Compound  Symmetry  Method  Remark  Result
FeAg24Sn7  #44  DFT-LDA  the magnetic order is undecided  net magnetic moment 3.07 μB/formula unit
CoAu5  #65  HSE  not the ground state  magnetic moment per formula unit 2.04 μB
Y5C3P  #63  r²SCAN  -  total magnetic moment per formula unit 0.00 μB
CoNi3  #166  HSE  -  magnetic moment per formula unit 4.39 μB
FeCo2Ga4  I4/mmm  HSE  -  magnetic moment 1.57 μB per formula unit
CsKPaCl6  #163  r2SCAN+rVV10  -  net moment per formula unit 1.00 μB
CdClF  P4/nmm  r²SCAN  -  net magnetic moment per f.u. 0.00 μB
Li3AgMn2S4  #82  BEEF-vdW  -  net magnetic moment 0.00 μB per formula unit
Ag3TaS4  I-42m  r²SCAN  -  magnetic moment per formula unit 0.00 μB
Ta2BC  #166  r²SCAN  -  magnetic moment 0.00 μB per formula unit
KPtIO6  #149  r²SCAN  -  total magnetic moment 0.00 μB/formula unit
Fe2Ni2Ga  #166  DFT-LDA  -  net moment 6.13 μB/formula unit
CoNiIr4  #36  r²SCAN  -  total spin moment 0.00 μB/formula unit
Fe2RuTe6  #162  GGA-PBEsol  -  net moment 0.00 μB/formula unit
Zr3AlC  #127  r²SCAN  -  net magnetic moment 0.00 μB per formula unit
AgNbSe2  #194  r2SCAN+D4  -  net magnetic moment 0.00 μB per formula unit
TiPtAg  P2/m  r2SCAN+SOC  another spin order may be lower  total spin moment per formula unit 1.07 μB
NpSe2I12  R-3m  r2SCAN+rVV10  -  total spin moment 3.0 μB per formula unit
Ni5Co5Cu  Cm  r²SCAN  another spin order may be lower  magnetic moment 12.45 μB/formula unit
RbLuGeTeO7  #46  GGA-PBEsol  -  total magnetic moment 0.00 μB per formula unit
RbPrSe2  #166  mBEEF  other calculations of this phase find no net moment  total spin moment 2.0 μB per formula unit
WCoP  #129  r²SCAN  -  total spin moment 0.00 μB/formula unit
PdReN2  P-6m2  r²SCAN  -  net magnetic moment 0.00 μB per formula unit
MoPtS2Te2  #156  HSE  another spin order may be lower  net magnetic moment 2.38 μB per formula unit